Calculated properties

At the r2SCAN+U level, MgTi2O4 in P1 shows an electron effective mass along an axis tilted 4 degrees from [1−10] of 1.3 m_e and an electron effective mass along an axis tilted 4 degrees from [110] of 5.5 m_e.